compound & space group & case & theory & remark & result & experimental value \\
\hline
Pnma SrSnO3(010) on Fd-3m C(100) & - & - & r²SCAN+rVV10 & - & shortest interatomic distance across the interface 1.23 Å & - \\
Mg2ZnGa3 & Cm & - & r²SCAN & - & resistivity × MFP, worst axis 22.8 ×10⁻¹⁶ Ω m² & - \\
FePd3Pt4 & No. 139 & - & r²SCAN & - & Fe 3d electron count per atom (filled states) 6.3; Fe 3d-band center vs. E_F (occupied states) -4.11 eV; Pd 4d electron count per atom (filled states) 9.2; Pd 4d-band center vs. E_F (occupied states) -2.95 eV; Pt 5d electron count per atom (filled states) 9.0; Pt 5d-band center vs. E_F (occupied states) -3.29 eV & - \\
CuPAsN & No. 24 & - & GGA-PBEsol & - & formation energy from the elements 0.08 eV per atom & - \\
TlBr4 & No. 12 & - & r²SCAN+rVV10 & - & in-plane electron mass 2.1 mₑ; conduction-band density-of-states effective mass 2.3 mₑ; N_C (300 K) 9e+19 cm^-3; energy of the next conduction band above the lowest one 0.08 eV; hole effective mass m_h* 3.1 mₑ; in-plane m_h* 3.6 mₑ & - \\
Sc2CoGeSi & No. 12 & - & r²SCAN & - & size of the Ge NMR quadrupolar coupling C_Q 46.5 MHz; frequency of the uppermost Ge NQR line 7.73 MHz; main component V_zz of the EFG tensor at Si -2.71 ×10²¹ V/m²; η of the EFG at Si 0.70 & - \\
Y6SiAs2Te3 & No. 12 & - & r²SCAN+rVV10 & - & stiffness matrix element C11 163 GPa; stiffness matrix element C12 23.6 GPa; stiffness matrix element C13 30.3 GPa; stiffness matrix element C22 133 GPa; stiffness matrix element C23 61.9 GPa; stiffness matrix element C33 125 GPa & - \\
Ni2Pd5Sn & P4/mmm & double counting: fixed, bands: r2scan, kelvin: 600 & r²SCAN+DMFT at 600 K with a fixed double counting, paramagnetic & - & band gap of the paramagnetic state from DMFT 0.0 eV; maximum persistent local moment μ_loc (one Cartesian component, paramagnetic DMFT) 0.64 Bohr magnetons; largest equal-time local moment ⟨m_z²⟩^(1/2) from dynamical mean-field theory (DMFT) 1.05 Bohr magnetons & - \\
HfFeBC & No. 129 & - & GAM & not the ground state; doubtful & MAE (positive for easy axis) 0.056 meV per atom; magneto-crystalline anisotropy energy (MAE) per volume (positive values favour an easy axis) 0.864 MJ/m³; orbital contribution to the magnetic moment of the most magnetic element 0.045 Bohr magnetons & - \\
SbAsSe3 & No. 144 & - & HSE & - & theoretical energy gap 0.98 eV & - \\
Y2Co2B2CN & No. 99 & - & r²SCAN & - & main component V_zz of the EFG tensor at Co 4.33 ×10²¹ V/m²; η of the EFG at Co 0.09; size of the Co NMR quadrupolar coupling C_Q 44.0 MHz; frequency of the uppermost Co NQR line 9.41 MHz; main component V_zz of the EFG tensor at C -0.99 ×10²¹ V/m²; η of the EFG at C 0.00 & - \\
TiN & No. 194 & - & r²SCAN & - & plasma energy 5.59 eV; v_F,rms 5.26 ×10⁵ m/s; electrical resistivity times electron MFP 8.62 ×10⁻¹⁶ Ω m²; lowest plasma frequency ω_p 5.22 eV; maximum plasma energy ħω_p 6.25 eV; figure of merit ρλ along the optimal transport axis 7.13 ×10⁻¹⁶ Ω m² & TiN (Fm-3m): plasma energy = 7 eV \\